Compound  Space group  Method  O 2p electron count per atom (filled states)  Occupied O 2p band centre relative to the VBM [eV]
Sr2AgSbO6  P2_1/c, no. 14  r²SCAN  5.1  -1.83